Simulation summary

## Ac2 Br2 Pb1 [R-3m]
r2SCAN+rVV10 results
enthalpy of formation: -1.59 eV per atom

## PuBr3·6H2O [P2/c]
r2SCAN+rVV10 results
plutonium 6d occupation number per atom: 1.2
occupied Pu 6d band centre relative to the VBM: -5.34 eV
plutonium 5f occupation number per atom: 5.2
occupied Pu 5f band centre relative to the VBM: -0.61 eV
oxygen 2p occupation number per atom: 4.9
occupied O 2p band centre relative to the VBM: -6.51 eV

## Ge1 Mg2 Sn1 Sr1 [I4mm]
r²SCAN results
wavelength of the reflectance dip: 410 nm
reflectance at the dip minimum: 46 %

## SrCd2Br6·8H2O [P21212]
r2SCAN+rVV10 results
density-of-states mass of conduction electrons: 0.41 mₑ
conduction-band effective DOS at room temperature: 6.5e+18 per cm³
CB1–CB2 separation: 0.11 eV
mh*: 3.5 mₑ
mh* (DOS): 5.6 mₑ
effective DOS Nv (T = 300 K): 3.3e+20 per cm³